Formula & Symmetry & System & Method & Result \\
\hline
Al1 F3 He1 & Pm$\bar{3}$m, No. 221 & - & r2SCAN+rVV10 & net spin moment 0.0 μ_B/atom \\
tetragonal LaScSi & I4/mmm & - & r2SCAN+rVV10 & net spin moment 0.3 μ_B/atom \\
RbCl3 & R-3m & - & r2SCAN+rVV10 & min ω$_{opt}$(Γ) 80 cm^-1; highest optical phonon frequency for q → 0 including the nonanalytic term 362 cm^-1 \\
ThTiO4 & P21/c & - & DFT (r2SCAN) & heat of formation -3.7 eV atom⁻¹ \\
epsilon-ZrH$_{2}$ & - & - & DFT (r2SCAN) & highest Γ-point phonon frequency without LO–TO splitting 1330 cm^-1; lowest optical phonon frequency 1004 cm^-1; H vibrational wavenumber (in phase with its own images) 1144 cm^-1 \\
orthorhombic KCu$_{2}$VS$_{4}$ & Ama2 & temperature: 300 & DFT (r2SCAN) & largest eigenvalue of κ$_{lat}$ (r2SCAN, phonon BTE, T = 300 K) 0.71 W/(m·K); minimum over directions of the r2SCAN lattice thermal conductivity (LTC) at 300 K 0.26 W/(m·K); maximum-to-minimum directional phonon thermal conductivity ratio at 300 K from the r²SCAN functional 2.7; directionally averaged lattice thermal conductivity κ$_{l}$ at 300 K for a monoisotopic composition (Peierls–Boltzmann equation, r2SCAN) 0.44 W/(m·K); mean fractional phonon linewidth ⟨Γ/ω⟩ at T = 300 K from r²SCAN 7.2 %; fractional contribution of intermode tunnelling to κ$_{ph}$ at T = 300 K from the phonon Boltzmann equation in r2SCAN 31 % \\
tetragonal LiScO$_{2}$ & I4$_{1}$/amd & - & an optimally tuned hybrid (PBE-based) & theoretical direct–fundamental bandgap difference (optimally tuned hybrid functional) 0.02 eV; tuned short-range Fock exchange fraction α 27.5 %; ⟨r²⟩ − ⟨r⟩² of the Wannier function used for tuning 1.06 Å² \\
cubic Pd$_{4}$Sn$_{7}$Bi & P-43m & - & DFT (r2SCAN) & mass per unit volume 8.74 g/cm^3; formation energy ΔE$_{cp}$ relative to the most competing phases 33 meV/atom; E$_{coh}$ 3.76 eV atom⁻¹; Fermi-level density of states 0.43 per eV per atom \\